First-principles data

When rhombohedral yttrium magnesium rhodium antimonide (YMgRh4Sb2) (R-3m, #166) is calculated with DFT-r2SCAN, the CIELAB lightness is 76, the color coordinate a* is 0.00, the yellowness (b*) is 5 and the chroma in the CIE L*a*b* colour space is 5. When hexagonal indium molybdenum selenide (InMo3Se3) (P63/m, #176) is calculated with DFT-r2SCAN, the rms atomic displacement of indium per Cartesian direction at 0 K is 0.067 Å, the rms atomic displacement of molybdenum per Cartesian direction at 0 K is 0.033 Å and the rms atomic displacement of selenium per Cartesian direction at 0 K is 0.043 Å. When MnPS3 (P21/c) is calculated with DFT-r2SCAN, the average spin moment per Mn atom including induced moments is 4.93 μB. We ran r2SCAN+U on monoclinic BaFe(PO4)2 (C2/m, #12) and found that its atomic volume is 13 Å³ per atom.